We ran DFT (r2SCAN) on tetragonal GaCuV in I4mm, tetragonal and found that its ΔE_hull is 72 meV atom⁻¹, its cohesive energy per atom is 3.94 eV/atom, its total density of states (TDOS) at EF is 0.41 per eV per atom, its unenhanced Sommerfeld coefficient γ is 2.88 mJ/(mol K²) and its volumetric mass density is 7.67 g/cm3.

When trigonal NiAs2O6 in P-31m, trigonal is calculated with r2SCAN+U, the isochoric heat capacity CV at T = 50 K is 11.7 J/(mol K), the isochoric heat capacity CV at T = 100 K is 45.0 J/(mol K), the isochoric heat capacity CV at T = 200 K is 108.9 J/(mol K), the isochoric heat capacity CV at T = 298 K is 151.2 J/(mol K), the isochoric heat capacity CV at T = 600 K is 200.7 J/(mol K) and the isochoric heat capacity CV at T = 1000 K is 215.1 J/(mol K).

We ran DFT (r2SCAN) on cubic BiPd6Sr12 in Im-3, cubic and found that its ΔE_hull is 62 meV atom⁻¹, its cohesive energy per atom is 3.07 eV/atom, its total density of states (TDOS) at EF is 0.60 per eV per atom, its unenhanced Sommerfeld coefficient γ is 27.0 mJ/(mol K²), its volumetric mass density is 4.79 g/cm3 and its formation energy with SOC is -0.514 eV/atom.

We ran r2SCAN+rVV10 on Ag2TeCl6 in R-3 and found that its phonon entropy at 50 K is 82.8 J/(mol K), its phonon entropy at 100 K is 177.3 J/(mol K), its phonon entropy at 200 K is 307.8 J/(mol K), its phonon entropy at 298 K is 391.5 J/(mol K), its phonon entropy at 600 K is 545.4 J/(mol K) and its phonon entropy at 1000 K is 658.8 J/(mol K).

When orthorhombic PtRhV2 in Cmmm, orthorhombic is calculated with DFT (r2SCAN), the ΔE_hull is 33 meV atom⁻¹, the cohesive energy per atom is 5.64 eV/atom, the total density of states (TDOS) at EF is 0.82 per eV per atom, the unenhanced Sommerfeld coefficient γ is 7.76 mJ/(mol K²), the volumetric mass density is 12 g/cm3 and the formation energy with SOC is -0.527 eV/atom.

In experiments on TiSi (Pnma), the linear thermal expansion coefficient is 8.8 10⁻⁶/K (293 to 643 K), the heat capacity is 45.4 J/(mol K) (298 K) and the standard entropy is 48.953 J/(mol K) (298 K). When TiSi in Cmcm is calculated with DFT-PBEsol, the softest optical mode frequency at q = 0 (negative if unstable) is 189.7 cm-1, the αV/3 (300 K) is 7.636 10⁻⁶/K, the mean Gruneisen parameter ⟨γ⟩ (300 K) is 1.450, the Cp at room temperature is 42.82 J/(mol K) and the S_298.15 is 40.36 J/(mol K).

We ran PBEsol+DMFT on monoclinic Pt2TiSe5Te in Cm, monoclinic (at 6 GPa) and found that its electronic specific heat coefficient is 2.709 mJ/(mol K²).

We ran PBEsol+DMFT on monoclinic Ni2ZrTe3 in P21/m, monoclinic and found that its electronic specific heat coefficient is 19.788 mJ/(mol K²).